Calculated properties

[PET-OMat-S (machine-learned potential)] Ta3VIr2 in Fmm2: unit cell volume (Z = 4) = 408.4 Å³
[r2SCAN] Co3Rh in P63/mmc: cell volume V (8 atoms) = 93.04 Å³
[r2SCAN] BaMnSbSe4 in P21/c: conventional cell volume (Z = 8) = 1555 Å³
[OFR2] ZrMg2Ga in I4/mmm: cell volume V = 160.1 Å³, number of formula units Z = 2, volume per atom = 20.01 Å³
[r2SCAN] matlockite-type lead bromofluoride: cell volume V = 135.1 Å³, number of formula units Z = 2
[PBEsol] rock-salt NaCl in Fm-3m: volume of the unit cell (Z = 4) = 175.1 Å³
[r2SCAN] In3PAsSb in P3m1: cell volume = 178.3 Å³, number of formula units Z = 1, volume per atom = 29.71 Å³
[PBEsol] Pb3STe2 in Cmcm: conventional cell volume = 743.4 Å³, number of formula units Z = 4, volume per atom = 30.97 Å³
[PBEsol] Cu2AuGaSe4 in I-42m: conventional cell volume (Z = 2) = 351.9 Å³
[PET-OMat-S (machine-learned potential)] FeIr9Cu2 in P4/mmm: unit cell volume (12 atoms) = 167.3 Å³
[r2SCAN] CaLaLiIn in P4/nmm: volume of the conventional unit cell = 237.7 Å³, number of atoms in the cell = 8, volume per atom = 29.71 Å³
[r2SCAN] TbPdSb2 in P4/nmm: volume of the unit cell (8 atoms) = 188.0 Å³
[PBE+U] BaVO3 in Pm-3m (remark: doubtful): volume of the unit cell = 63.16 Å³, number of atoms in the cell = 5, volume per atom = 12.63 Å³
[HSE06] BaAuF in P4/nmm: unit cell volume (6 atoms) = 149.8 Å³
[PET-OMat-S (machine-learned potential)] rock-salt cesium hydride: cell volume (Z = 4) = 267.8 Å³, volume per atom = 33.47 Å³
[r2SCAN] NaLi2Sb in P63mc: volume of the unit cell (Z = 2) = 184.1 Å³
[PBEsol] L10 NiFe in P4/mmm: conventional cell volume = 21.50 Å³, number of formula units Z = 1
[HSE06] Nb2WMoCo8 in P3m1 (remark: doubtful: a missing or small moment may come from starting with too little spin, or none): unit-cell volume (12 atoms) = 143.3 Å³
[LDA] Y3FeGa5 in P-62m (remark: doubtful): unit cell volume (Z = 1) = 163.2 Å³, volume per atom = 18.13 Å³
[LDA] TaAl in P63/mmc: volume of the conventional unit cell = 65.86 Å³, number of atoms in the cell = 4
[rev-vdW-DF2] HfNbSnS6 in P312: unit cell volume (9 atoms) = 197.7 Å³
[r2SCAN] YSiHBrF3 in P2/m: cell volume = 566.2 Å³, number of formula units Z = 4
[HSE06] SrRh3Ga2 in P6/mmm: cell volume V = 106.4 Å³, number of formula units Z = 1
[EAM (force field)] PtAu in P4/mmm: volume of the unit cell = 34.10 Å³, number of formula units Z = 1